First-principles data

1. chromium monoselenide in I-4m2: LDA volume of the unit cell (Z = 2) 77.42 Å³
2. V₄SrS₇ in P2₁/c: r²SCAN volume of the unit cell (Z = 4) 910.6 Å³
3. beta1-ZnPd: r²SCAN volume of the unit cell 27.84 Å³, number of atoms in the cell 2
4. Fe2Co3Ni2 in I4mm: MEAM (force field) volume of the unit cell 157.6 Å³, number of atoms in the cell 14
5. aluminium in Fm-3m: r²SCAN volume of the unit cell (4 atoms) 63.49 Å³
6. Rb4SnO4 in P-1: PBE volume of the unit cell (18 atoms) 426.4 Å³
7. MgIr2Al in P4/mmm: r²SCAN volume of the unit cell 56.04 Å³, number of formula units Z 1
8. Sn₂FeLiO₆ in R3: MS-B86bl volume of the unit cell (hexagonal axes, Z = 3) 341.3 Å³
9. BiAgF₄ in P4/mmm: WC volume of the unit cell (6 atoms) 90.89 Å³
10. Co₆GeSi in P4/mmm: r²SCAN volume of the unit cell 87.92 Å³, number of formula units Z 1, volume per atom 10.99 Å³
11. CoRu₂Mn₃As₃ in Amm2: PBEsol volume of the unit cell 244.4 Å³, number of atoms in the cell 18
12. K4Na4SOSe2 in I4mm: LAK volume of the unit cell 604.0 Å³, number of atoms in the cell 24